Calculated properties

crystal, space group, theory, result
ZrAuIn, F-43m, LAK, unit-cell volume 283.8 Å³; number of atoms in the cell 12
Ca6IrPt, P-31c, DFT (r2SCAN), unit-cell volume 544.3 Å³; number of atoms in the cell 16; volume per atom 34.02 Å³
PdAgO2, P2/m, optPBE-vdW, unit-cell volume (Z = 2) 110.1 Å³
LiN3, C2/m, DFT (r2SCAN), unit-cell volume (8 atoms) 85.56 Å³